DFT results

| formula | symmetry | system | functional | zero phonon line (hole capture at charge 0) [eV] | relaxation energy (hole capture at charge 0) [eV] | mean phonon energy (hole capture at charge 0) [meV] | lower bound on the Huang Rhys factor (hole capture at charge 0) | classical barrier to nonradiative capture (hole capture at charge 0) [eV] | emission peak if radiative (hole capture at charge 0) [eV] |
|---|---|---|---|---|---|---|---|---|---|
| KNaTe | Pnma, no. 62 | F_{Te} center | r2SCAN+rVV10 with HSE06 band edges | 2.04 | 0.57 | 21 | 26.8 | 0.95 | 1.47 |